Calculated properties

formula & symmetry & case & functional & remark & result \\
\hline
Zn2Sn2As3N & C2 & holes & r2SCAN + SOC & The undoped crystal's own electrons and holes change the coefficient by 10 μV/K or more up to 10¹⁹ per cm³ at 300 K, up to 10²⁰ at 600 K and up to 10²⁰ at 900 K, and the second set's often at heavier doping and lower temperature too. Those values, of which some even have their sign reversed, hang on the gap, and on giving electrons and holes the same relaxation time. r2SCAN usually makes a gap too narrow. HSE06 gives these bands a gap of 0.27 eV & Seebeck coefficient at 300 K (doping 1e+18 per cm³) -2 μV/K; Seebeck coefficient at 300 K (doping 1e+19 per cm³) 191 μV/K; Seebeck coefficient at 300 K (doping 1e+20 per cm³) 105 μV/K; Seebeck coefficient at 300 K (doping 1e+21 per cm³) 51 μV/K \\
LiYGa$_{4}$ & P$\bar{6}$m2, No. 187 & mobile electrons & r2SCAN + SOC & The undoped crystal's own electrons and holes change the coefficient by 10 μV/K or more up to 10²⁰ per cm³ at 300 K, up to 10²¹ at 600 K and up to 10²¹ at 900 K, and the second set's often at heavier doping and lower temperature too. Those values hang on the overlap, and on giving electrons and holes the same relaxation time. r2SCAN can close a real gap. HSE06 gives these bands no gap & Seebeck coefficient at 300 K (doping 1e+18 per cm³) -14 μV/K; Seebeck coefficient at 300 K (doping 1e+19 per cm³) -14 μV/K; Seebeck coefficient at 300 K (doping 1e+20 per cm³) -15 μV/K; Seebeck coefficient at 300 K (doping 1e+21 per cm³) -32 μV/K \\
WZ InP & - & mobile electrons & HSE06 + SOC & - & Seebeck coefficient at 300 K (doping 1e+18 per cm³) -198 μV/K; Seebeck coefficient at 300 K (doping 1e+19 per cm³) -66 μV/K \\
ordered ZnTe$_{0.8}$Se$_{0.2}$ & P3m1, No. 156 & hole carriers & HSE06 + SOC & - & Seebeck coefficient at 300 K (doping 1e+18 per cm³) 333 μV/K; Seebeck coefficient at 300 K (doping 1e+19 per cm³) 144 μV/K; Seebeck coefficient at 300 K (doping 1e+20 per cm³) 56 μV/K \\
Ba$_{5}$Si$_{8}$O$_{21}$ & C2/c, No. 15 & hole carriers & HSE & The holes are so heavy that they may hop rather than move in bands, which the calculation assumes & Seebeck coefficient at 300 K (doping 1e+18 per cm³) 698 μV/K; Seebeck coefficient at 300 K (doping 1e+19 per cm³) 500 μV/K; Seebeck coefficient at 300 K (doping 1e+20 per cm³) 301 μV/K; Seebeck coefficient at 300 K (doping 1e+21 per cm³) 96 μV/K \\
BaSr2Sc2O6 & I4/mmm & electrons & r2SCAN + SOC & - & Seebeck coefficient at 300 K (doping 1e+18 per cm³) -543 μV/K; Seebeck coefficient at 300 K (doping 1e+19 per cm³) -345 μV/K; Seebeck coefficient at 300 K (doping 1e+20 per cm³) -149 μV/K; Seebeck coefficient at 300 K (doping 1e+21 per cm³) -21 μV/K \\
BaYCuSeS$_{2}$ & Cmcm, No. 63 & mobile electrons & HSE06 + SOC & - & Seebeck coefficient at 300 K (doping 1e+18 per cm³) -437 μV/K; Seebeck coefficient at 300 K (doping 1e+19 per cm³) -244 μV/K; Seebeck coefficient at 300 K (doping 1e+20 per cm³) -86 μV/K \\
WS$_{2}$ & P$\bar{6}$m2, No. 187 & mobile electrons & r2SCAN + SOC & The undoped crystal's own electrons and holes change the coefficient by 10 μV/K or more up to 10¹⁸ per cm³ at 900 K, and the second set's often at heavier doping and lower temperature too. Those values hang on the gap, and on giving electrons and holes the same relaxation time. r2SCAN usually makes a gap too narrow. HSE06 gives these bands a gap of 1.59 eV & Seebeck coefficient at 300 K (doping 1e+18 per cm³) -564 μV/K; Seebeck coefficient at 300 K (doping 1e+19 per cm³) -369 μV/K; Seebeck coefficient at 300 K (doping 1e+20 per cm³) -192 μV/K; Seebeck coefficient at 300 K (doping 1e+21 per cm³) -78 μV/K \\
cuprite-type Ag$_{2}$O & - & mobile electrons & HSE06 + SOC & - & Seebeck coefficient at 300 K (doping 1e+18 per cm³) -410 μV/K; Seebeck coefficient at 300 K (doping 1e+19 per cm³) -219 μV/K; Seebeck coefficient at 300 K (doping 1e+20 per cm³) -71 μV/K \\
y-Y$_{2}$Si$_{2}$O$_{7}$ & - & mobile electrons & r2SCAN + SOC & - & Seebeck coefficient at 300 K (doping 1e+18 per cm³) -402 μV/K; Seebeck coefficient at 300 K (doping 1e+19 per cm³) -212 μV/K; Seebeck coefficient at 300 K (doping 1e+20 per cm³) -68 μV/K; Seebeck coefficient at 300 K (doping 1e+21 per cm³) -23 μV/K \\
MgBeSn2P4 & I-4 & electrons & r2SCAN + SOC & - & Seebeck coefficient at 300 K (doping 1e+18 per cm³) -422 μV/K; Seebeck coefficient at 300 K (doping 1e+19 per cm³) -238 μV/K; Seebeck coefficient at 300 K (doping 1e+20 per cm³) -119 μV/K; Seebeck coefficient at 300 K (doping 1e+21 per cm³) -57 μV/K \\
LiNO3·3H2O & Cmcm, #63 & negative charge carriers (e⁻) & r2SCAN + SOC & - & Seebeck coefficient at 300 K (doping 1e+18 per cm³) -645 μV/K; Seebeck coefficient at 300 K (doping 1e+19 per cm³) -447 μV/K; Seebeck coefficient at 300 K (doping 1e+20 per cm³) -254 μV/K; Seebeck coefficient at 300 K (doping 1e+21 per cm³) -89 μV/K \\
Ca2Ta2O7 & Cmc21 & electrons & r2SCAN + SOC & - & Seebeck coefficient at 300 K (doping 1e+18 per cm³) -484 μV/K; Seebeck coefficient at 300 K (doping 1e+19 per cm³) -290 μV/K; Seebeck coefficient at 300 K (doping 1e+20 per cm³) -116 μV/K; Seebeck coefficient at 300 K (doping 1e+21 per cm³) -20 μV/K \\
ZnSe & Fm-3m & holes & r2SCAN + SOC & The undoped crystal's own electrons and holes change the coefficient by 10 μV/K or more up to 10²¹ per cm³ at 300 K, up to 10²¹ at 600 K and up to 10²¹ at 900 K, and the second set's often at heavier doping and lower temperature too. Those values hang on the overlap, and on giving electrons and holes the same relaxation time. r2SCAN can close a real gap. HSE06 gives these bands no gap & Seebeck coefficient at 300 K (doping 1e+18 per cm³) 41 μV/K; Seebeck coefficient at 300 K (doping 1e+19 per cm³) 41 μV/K; Seebeck coefficient at 300 K (doping 1e+20 per cm³) 43 μV/K; Seebeck coefficient at 300 K (doping 1e+21 per cm³) 50 μV/K \\
YbClF & P4/nmm & holes & r2SCAN + SOC & The undoped crystal's own electrons and holes change the coefficient by 10 μV/K or more up to 10¹⁹ per cm³ at 300 K, up to 10²¹ at 600 K and up to 10²¹ at 900 K, and the second set's often at heavier doping and lower temperature too. Those values, of which some even have their sign reversed, hang on the gap, and on giving electrons and holes the same relaxation time. r2SCAN usually makes a gap too narrow. HSE06 gives these bands a gap of 2.61 eV; The holes are so heavy that they may hop rather than move in bands, which the calculation assumes & Seebeck coefficient at 300 K (doping 1e+18 per cm³) -28 μV/K; Seebeck coefficient at 300 K (doping 1e+19 per cm³) 796 μV/K; Seebeck coefficient at 300 K (doping 1e+20 per cm³) 619 μV/K; Seebeck coefficient at 300 K (doping 1e+21 per cm³) 421 μV/K \\
cinnabar (HgS) & - & mobile electrons & r2SCAN + SOC & - & Seebeck coefficient at 300 K (doping 1e+18 per cm³) -429 μV/K; Seebeck coefficient at 300 K (doping 1e+19 per cm³) -234 μV/K; Seebeck coefficient at 300 K (doping 1e+20 per cm³) -74 μV/K; Seebeck coefficient at 300 K (doping 1e+21 per cm³) -32 μV/K \\
ordered Mg$_{0.75}$Zn$_{0.25}$O & Pmmm, No. 47 & mobile electrons & r2SCAN + SOC & - & Seebeck coefficient at 300 K (doping 1e+18 per cm³) -354 μV/K; Seebeck coefficient at 300 K (doping 1e+19 per cm³) -169 μV/K; Seebeck coefficient at 300 K (doping 1e+20 per cm³) -48 μV/K \\
RuSbP & Pmn2$_{1}$, No. 31 & hole carriers & r2SCAN + SOC & The undoped crystal's own electrons and holes change the coefficient by 10 μV/K or more up to 10¹⁸ per cm³ at 300 K, up to 10²⁰ at 600 K and up to 10²⁰ at 900 K, and the second set's often at heavier doping and lower temperature too. Those values hang on the gap, and on giving electrons and holes the same relaxation time. r2SCAN usually makes a gap too narrow. HSE06 gives these bands a gap of 0.61 eV & Seebeck coefficient at 300 K (doping 1e+18 per cm³) 369 μV/K; Seebeck coefficient at 300 K (doping 1e+19 per cm³) 329 μV/K; Seebeck coefficient at 300 K (doping 1e+20 per cm³) 155 μV/K; Seebeck coefficient at 300 K (doping 1e+21 per cm³) 62 μV/K \\
CaNbVO$_{6}$ & P$\bar{3}$1c, No. 163 & hole carriers & r2SCAN + SOC & - & Seebeck coefficient at 300 K (doping 1e+18 per cm³) 746 μV/K; Seebeck coefficient at 300 K (doping 1e+19 per cm³) 548 μV/K; Seebeck coefficient at 300 K (doping 1e+20 per cm³) 350 μV/K; Seebeck coefficient at 300 K (doping 1e+21 per cm³) 157 μV/K \\
Hg(NH$_{2}$)Cl & Pmma, No. 51 & mobile electrons & r2SCAN + SOC & - & Seebeck coefficient at 300 K (doping 1e+18 per cm³) -428 μV/K; Seebeck coefficient at 300 K (doping 1e+19 per cm³) -235 μV/K; Seebeck coefficient at 300 K (doping 1e+20 per cm³) -80 μV/K \\
ErAgS2 & I41md & electrons & HSE & - & Seebeck coefficient at 300 K (doping 1e+18 per cm³) -328 μV/K; Seebeck coefficient at 300 K (doping 1e+19 per cm³) -147 μV/K; Seebeck coefficient at 300 K (doping 1e+20 per cm³) -39 μV/K \\
La$_{2}$P$_{3}$N$_{7}$ & C2/c, No. 15 & hole carriers & r2SCAN + SOC & - & Seebeck coefficient at 300 K (doping 1e+18 per cm³) 684 μV/K; Seebeck coefficient at 300 K (doping 1e+19 per cm³) 487 μV/K; Seebeck coefficient at 300 K (doping 1e+20 per cm³) 301 μV/K; Seebeck coefficient at 300 K (doping 1e+21 per cm³) 138 μV/K \\
HT-lithium cobalt oxide & - & valence-band holes & HSE06 + SOC & - & Seebeck coefficient at 300 K (doping 1e+18 per cm³) 783 μV/K; Seebeck coefficient at 300 K (doping 1e+19 per cm³) 585 μV/K; Seebeck coefficient at 300 K (doping 1e+20 per cm³) 386 μV/K; Seebeck coefficient at 300 K (doping 1e+21 per cm³) 189 μV/K \\
YNbPd$_{2}$Sn$_{2}$ & Pmn2$_{1}$, No. 31 & hole carriers & r2SCAN + SOC & The undoped crystal's own electrons and holes change the coefficient by 10 μV/K or more up to 10¹⁹ per cm³ at 600 K and up to 10²⁰ at 900 K, and the second set's often at heavier doping and lower temperature too. Those values, of which some even have their sign reversed, hang on the gap, and on giving electrons and holes the same relaxation time. HSE06 gives these bands a gap of 0.54 eV & Seebeck coefficient at 300 K (doping 1e+18 per cm³) 546 μV/K; Seebeck coefficient at 300 K (doping 1e+19 per cm³) 352 μV/K; Seebeck coefficient at 300 K (doping 1e+20 per cm³) 179 μV/K; Seebeck coefficient at 300 K (doping 1e+21 per cm³) 68 μV/K \\